{"compound": "W₃TiS₆Te₂", "space_group": "Imm2", "method": "r²SCAN", "density of states N(E) averaged over approximately E_F ± 0.4 eV [states/eV per atom]": 0.335}
{"compound": "Sr₃GeN₃", "space_group": "R3̄", "method": "TASK", "calculated min. direct gap minus E_g (TASK mGGA) [eV]": 0.46}
{"compound": "BaMnS2", "space_group": "Pnma", "method": "r2SCAN+rVV10", "energy separation to the next valence band of the same spin [eV]": 0.00}
{"compound": "α-Bi₂Ti₄O₁₁(100) grown on tetragonal Sr₂TiO₄(001)", "method": "r2SCAN+rVV10", "work of separation per unit area [J/m2]": 0.72, "minimum atom–atom distance between film and substrate [Å]": 2.11, "interface dipole (ID) [eV]": 1.30}
{"compound": "La2Os2Ge2C", "space_group": "C2/m", "method": "r²SCAN", "real part of the dielectric constant at a wavelength of 633 nm": 7.9, "imaginary permittivity ε″ at 633 nm": 15}
{"compound": "Sc₃Pt₃CuGe₂", "space_group": "P6̄2m", "method": "r²SCAN", "total DOS at the Fermi energy calculated with SOC [per eV per atom]": 0.46}
{"compound": "Ta2Si", "space_group": "I4/mcm", "method": "OFR2", "density of states N(E) averaged over approximately E_F ± 0.4 eV [states/eV per atom]": 0.580}
{"compound": "cubic Cu₃Au(110) grown on B2 TiTc(110)", "method": "r2SCAN+rVV10", "work of separation per unit area [J/m2]": 3.63, "minimum atom–atom distance between film and substrate [Å]": 2.49, "work function of Cu₃Au minus that of TiTc [eV]": 0.0776}
{"compound": "Pr₄N₂Te₃", "space_group": "Pnma", "method": "r2SCAN+rVV10", "EFG V_zz (N) [×10²¹ V/m²]": -1.36, "N-site field-gradient asymmetry parameter": 0.19, "absolute value of eQV_zz/h at the nitrogen nucleus [MHz]": 0.672, "N NQR frequency ν_NQR (highest line) [MHz]": 0.536}
{"compound": "ScFeGe", "space_group": "P6̄2m", "method": "r²SCAN", "one-dimensional r.m.s. amplitude of vibration of scandium atoms at 298 K [Å]": 0.081, "one-dimensional r.m.s. amplitude of vibration of iron atoms at 298 K [Å]": 0.077, "one-dimensional r.m.s. amplitude of vibration of germanium atoms at 298 K [Å]": 0.075}
{"compound": "CrPaO₅", "space_group": "C2", "method": "r²SCAN", "calculated energy band gap [eV]": 0.71}
{"compound": "ε-FeSi", "method": "PBEsol", "cell volume per atom [Å³/atom]": 10.7}
{"compound": "LaV₂O₆(IO₃)", "space_group": "Pbcm", "system": "interstitial hydrogen atom, in equilibrium with the phases into which the crystal would decompose", "method": "r2SCAN with HSE06 band edges", "remark": "further charges may be stable", "defect formation energy ΔH_D,q (q = +1, E_F = E_V) [eV]": -1.30, "defect formation energy ΔH_D,q (q = 0, E_F = E_V) [eV]": 1.20}
{"compound": "BaLiCuO2", "space_group": "P-4m2", "system": "2 + 2 superlattice", "method": "HSE06", "cell volume per atom [Å³/atom]": 16.3}
{"compound": "Cs₂NaCoO₄", "space_group": "P2₁/m", "method": "HSE06", "calculated energy band gap [eV]": 2.92}
{"compound": "NdOBr", "space_group": "P4/nmm", "system": "p-type conduction", "method": "HSE06", "peak thermoelectric power factor per relaxation time at 300 K [×10¹⁰ W/(m K² s)]": 15, "peak thermoelectric power factor per relaxation time at 600 K [×10¹⁰ W/(m K² s)]": 37, "peak thermoelectric power factor per relaxation time at 900 K [×10¹⁰ W/(m K² s)]": 55}